DFT results

With PBE, we obtain for trigonal In3P2As in P3m1 a volume of the unit cell of 164.9 Å³ and a number of atoms in the cell of 6.
Calculations on orthorhombic AgMg3Zn2 in Amm2 with PBEsol yield a volume of the unit cell of 209.0 Å³, a number of atoms in the cell of 12 and a volume per atom of 17.41 Å³.
With HSE06, we obtain for monoclinic Ag3VO4 in P2_1/m a volume of the unit cell (Z = 2) of 251.5 Å³.
Calculations on 4H-Ge with r2SCAN yield a volume of the unit cell (8 atoms) of 182.5 Å³.
With vdW-DF-cx, we obtain for trigonal NiCu3Ag2 in P-3m1 a volume of the unit cell (Z = 1) of 79.19 Å³ and a volume per atom of 13.20 Å³.
With PBEsol, we obtain for Li4NbO4 in I4/m a volume of the unit cell (18 atoms) of 189.6 Å³.
With MACE-MPA-0 (machine-learned potential), we obtain for anatase TiO2 in I41/amd a volume of the unit cell (12 atoms) of 141.7 Å³.
With HSE06+D3, we obtain for AgSi2As3 in Cc a volume of the unit cell (24 atoms) of 510.5 Å³ and a volume per atom of 21.27 Å³.
With r2SCAN, we obtain for orthorhombic Rh2IrSn in Pmmn a volume of the unit cell of 121.9 Å³ and a number of atoms in the cell of 8.
Calculations on γ-GaSe in R3m with SevenNet-l3i5+D3(BJ) (machine-learned potential) yield a volume of the unit cell (hexagonal axes) of 294.5 Å³ and a number of atoms in the cell of 12.
With PET-MAD-S 1.6 (machine-learned potential), we obtain for orthorhombic BeCdSSe in Pmc2_1 a volume of the unit cell of 166.0 Å³ and a number of atoms in the cell of 8.
Calculations on orthorhombic TaO2I in Cmcm with r2SCAN yield a volume of the unit cell (16 atoms) of 315.5 Å³.
With LDA, we obtain for monoclinic CoAs2 in P2_1/c a volume of the unit cell (Z = 4) of 176.8 Å³.
Calculations on orthorhombic ScAgSe2 in P2_12_12_1 with PBEsol yield a volume of the unit cell of 340.8 Å³, a number of atoms in the cell of 16 and a volume per atom of 21.30 Å³.
With r2SCAN+rVV10, we obtain for tetragonal SrCrSiS4 in I-4 a volume of the unit cell of 314.0 Å³, a number of formula units Z of 2 and a volume per atom of 22.43 Å³.
With r2SCAN+rVV10, we obtain for hexagonal Rh3Cu2Sb in P-62m a volume of the unit cell (6 atoms) of 83.52 Å³.